DFT (PBEsol) gives GaAl₃Sb₄ (No. 115) a hole effective mass mh* harmonically averaged over directions of 0.136 m_e, a modulus of rigidity (Hill average) of 29.42 GPa, a Young's modulus (Voigt–Reuss–Hill average) of 74.58 GPa, an elastic constant C11 of 98.25 GPa and an elastic constant C12 of 22.51 GPa. DFT-LDA gives SnWS₄ (No. 156) (remark: doubtful: it includes the strain energy of another functional's geometry) a ΔEf of -0.51 eV per atom. DFT (PBE) predicts that NdRhSn (No. 189) has a density ρ of 8.96 g cm⁻³, an energy relative to competing phases of -68 meV/atom and an electronic density of states at the Fermi level N(EF) of 0.86 per eV per atom. r2SCAN meta-GGA predicts that BaC₄O₄ (barium squarate) (No. 119) has a density ρ of 2.90 g cm⁻³, an energy relative to competing phases of 416 meV/atom and an E_coh of 6.05 eV per atom. HSE06 hybrid DFT predicts that BaMgCdAs₂ (No. 156) has a calculated minimum direct energy gap of 1.26 eV. r2SCAN+rVV10 gives HfTi2N3Cl3 (P2/c) an elastic shear modulus of 36 GPa and an E-modulus of 87 GPa. r2SCAN meta-GGA predicts that MgIn₂Te₄ (magnesium indium telluride) (No. 111) has a calculated Kane parameter Ep for the transition across the lowest direct bandgap of 3.82 eV and a calculated blueshift of the optical absorption onset from the electronic band gap of 0.21 eV. HSE06 hybrid DFT predicts that Rb2PdF5 (P4/mmm) has a V/N of 20.2 Å³ per atom.